Computed values

Crystal & Space group & Case & Functional & Remark & Result \\
\hline
triclinic Pt$_{5}$Ge (platinum germanide) & P$\bar{1}$, triclinic & - & r²SCAN & - & permittivity at 633 nm (ε1) -9.7; permittivity at 633 nm (ε2) 24 \\
rhombohedral Mg$_{2}$BeN$_{2}$ (magnesium beryllium nitride) & R$\bar{3}$m, rhombohedral & temperature: 300, grain: 20 & Boltzmann equation in r2SCAN & - & mean lattice thermal conductivity at 300 K by the Boltzmann equation in r2SCAN 38.90 W/(m K); lattice thermal conductivity in its worst direction at 300 K by the Boltzmann equation in r2SCAN 34.14 W/(m K); ratio of the best direction's lattice thermal conductivity to the worst's at 300 K by the Boltzmann equation in r2SCAN 1.21; mean width of the phonons, as a share of their frequency, at 300 K by the Boltzmann equation in r2SCAN 0.61 %; share of the lattice thermal conductivity that is tunnelling between modes at 300 K by the Boltzmann equation in r2SCAN 0.42 %; mean lattice thermal conductivity in r2SCAN at 300 K in grains of 20 nm 11.5 W/(m K) \\
Y2Zr4Zn3N3 & C2/c & - & r²SCAN & - & field gradient Vzz (Y) 4.99 ×10²¹ V/m²; field gradient's asymmetry (Y) 0.09 \\
orthorhombic Sr-Sc-Pd-Al compound SrScPd$_{2}$Al$_{4}$ & Amm2, orthorhombic & - & r²SCAN & - & resistivity times mean free path along worst axis 20.0 ×10⁻¹⁶ Ω m² \\
tetragonal SrCeTi$_{2}$O$_{6}$ (strontium cerium titanium oxide) & I$\bar{4}$2m, tetragonal & - & r2SCAN+U & - & colour CIELAB (L*) 40; colour CIELAB (a*) -3; colour CIELAB (b*) -5; colour CIELAB (C*) 5 \\
monoclinic aluminum vanadate (AlVO$_{4}$) & C2/m, monoclinic & negative charge carriers (e⁻) & r2SCAN+SOC & - & highest power factor over relaxation time (300 K) 34 ×10¹⁰ W/(m K² s); highest power factor over relaxation time (600 K) 48 ×10¹⁰ W/(m K² s); highest power factor over relaxation time (900 K) 50 ×10¹⁰ W/(m K² s) \\
orthorhombic ZnF$_{2}$·4H$_{2}$O & Pca2$_{1}$, orthorhombic & - & r2SCAN+rVV10 shifted to the HSE06 gap & - & onset of direct absorption at 1 per μm 7.87 eV; calculated onset above band gap 0.74 eV; onset of direct absorption at 10 per μm 8.89 eV; direct absorption at 589 nm 0.00 per μm; efficiency of an ideal solar cell 0.5 μm thick by direct absorption 0.0 % \\
CsNaRe2O8 & P-3m1 & - & r2SCAN+SOC & - & valence spin splitting 0.00 meV; valence spin splitting coefficient α 0.00 eV Å; conduction spin splitting 0.00 meV; conduction spin splitting coefficient α 0.00 eV Å \\
Pm-3m KMgF3(100) on I4/mmm Sr2ZnN2(001) & - & - & r2SCAN+rVV10 & - & work of separation 1.93 J/m²; shortest distance across 2.12 Å; interface dipole 1.38 eV \\
LuGa3 & Pm-3m & (110) surface & PBEsol & - & surface energy 1.25 J/m2 \\
ZrIr$_{2}$/β-Ga$_{2}$O$_{3}$ ($\bar{2}$01) contact & - & - & r²SCAN & - & interface energy 0.20 J/m² \\
monoclinic K$_{2}$ScPuO$_{4}$ (potassium scandium plutonium oxide) & P2/m, monoclinic & - & HSE06 & - & calculated band gap 2.37 eV \\
trigonal NiSb$_{4}$Te$_{7}$ & P$\bar{3}$m1, trigonal & pressurized to 6 GPa & PBEsol+DMFT & - & largest lasting moment of a d shell in the paramagnet 0.413 μB; largest instantaneous moment of a d shell 0.997 μB; mass enhancement of the quasiparticles 1.490 \\
monoclinic Na$_{2}$TiCrSe$_{4}$ (sodium titanium chromium selenide) & P2/m, monoclinic & - & MACE-MPA-0 (machine-learned potential) & - & energy of formation -0.99 eV/atom \\
ErO2H2Cl & P2_1/m & at 300 K & r2SCAN+rVV10 & - & lattice thermal conductivity within one 100 nm grain (a) 3.5 W/(m K); lattice thermal conductivity within one 100 nm grain (b) 6.2 W/(m K) \\
V5W11 & P4/mmm & - & r²SCAN & metallic, and in good metals electrons carry most of the heat & bulk over shear modulus 2.46; longitudinal sound speed 5.28 km/s; transverse sound speed 2.71 km/s; mean sound speed 3.03 km/s; Debye temperature 366 K; minimum lattice thermal conductivity 0.98 W/(m K) \\